Calculated properties

| crystal | symmetry | theory | single-crystal elastic constant C33 [GPa] | single-crystal elastic constant C44 [GPa] | Poisson's ratio (Hill) | polycrystalline P-wave velocity [km/s] | transverse elastic wave velocity in the polycrystal [km/s] | Debye temperature from elastic wave velocities [K] |
|---|---|---|---|---|---|---|---|---|
| Nb₄W₅ | P3̄m1 | DFT-r2SCAN | 360.9 | 107.7 | 0.335 | 5.111 | 2.546 | 332.7 |